DFT results

rhombohedral KRhF6 (space group R-3m, no. 166); DFT-r2SCAN; unit cell volume (hexagonal axes) 349.4 Å³; number of atoms in the cell 24
cubic NaCuZn2H6 (space group Fm-3m, no. 225); DFT-PBE; unit cell volume (Z = 4) 374.0 Å³
orthorhombic La2PtGa (space group Amm2, no. 38); OFR2; unit cell volume 204.7 Å³; number of atoms in the cell 8
hcp Ag; PET-OMAD-S (machine-learned potential); cell volume 33.28 Å³; number of atoms in the cell 2
tetragonal ordered CdTe0.2S0.8 (space group I-4m2, no. 119); HSE06+D3; conventional cell volume 522.8 Å³; number of atoms in the cell 20
triclinic YScB2O6 (space group P-1, no. 2); DFT-r2SCAN; unit cell volume (Z = 3) 305.7 Å³
hexagonal VNbCo6 (space group P-6m2, no. 187); DFT-r2SCAN; volume of the conventional unit cell (8 atoms) 88.91 Å³; volume per atom 11.11 Å³
orthorhombic As2Te5 (space group Fdd2, no. 43); DFT-PBEsol; volume of the conventional unit cell 2078 Å³; number of atoms in the cell 56
monoclinic Rb2SrPb2Se4 (space group C2/m, no. 12); PET-MAD-S 1.6 (machine-learned potential); cell volume V (18 atoms) 631.5 Å³; volume per atom 35.09 Å³
tetragonal MgRhPd2B (space group P4/mmm, no. 123); DFT-r2SCAN; volume of the unit cell (5 atoms) 69.90 Å³
scheelite-type SrMoO4; DFT-r2SCAN; conventional cell volume (Z = 4) 352.0 Å³
orthorhombic ordered Mg0.5Zn0.5O (space group Pmc21, no. 26); PBEsol+D3(BJ); unit-cell volume (8 atoms) 93.86 Å³
rhombohedral InB4NSb4 (space group R3m, no. 160); PET-MAD-S 1.6 (machine-learned potential); cell volume V (hexagonal axes) 533.2 Å³; number of formula units Z 3
orthorhombic La4SOSe4 (space group Amm2, no. 38); DFT-PBEsol; volume of the unit cell (20 atoms) 510.1 Å³; volume per atom 25.50 Å³
tetragonal Hf4GaSi (space group I422, no. 97); SevenNet-0 (machine-learned potential); unit-cell volume (Z = 2) 231.6 Å³; volume per atom 19.30 Å³
monoclinic RuInO4 (space group P2/c, no. 13); DFT-PBEsol (remark: not the ground state; doubtful); unit cell volume 139.2 Å³; number of atoms in the cell 12
Co3MnSe4 (space group P-42m); r²SCAN+rVV10; cell volume V 160.2 Å³; number of atoms in the cell 8; volume per atom 20.03 Å³
AlRu2O6 (space group P42/mnm); DFT-r2SCAN; unit-cell volume (Z = 2) 179.5 Å³
triclinic Ba3Hf3Sb2P4 (space group P-1, no. 2); DFT-r2SCAN; volume of the unit cell (12 atoms) 324.9 Å³; volume per atom 27.08 Å³
B1 NaF; DFT-PBE; volume of the conventional unit cell (8 atoms) 103.9 Å³
rhombohedral BaOsF6 (space group R-3, no. 148); DFT-HSE06; unit-cell volume (hexagonal axes) 361.4 Å³; number of formula units Z 3; volume per atom 15.06 Å³
monoclinic Ni2InAlO5 (space group P21/m, no. 11); r²SCAN+U; unit cell volume 764.6 Å³; number of atoms in the cell 72
NiAgCu2 (space group R-3m); MACE-MPA-0 (machine-learned potential); unit-cell volume (hexagonal axes) 160.4 Å³; number of atoms in the cell 12
triclinic C12H4I4O2S4 (space group P-1, no. 2); MACE-MPA-0+D3(BJ) (machine-learned potential) (remark: doubtful: it relaxed to a cell whose proportions differ from the given one's by over 8%); unit cell volume 452.2 Å³; number of formula units Z 1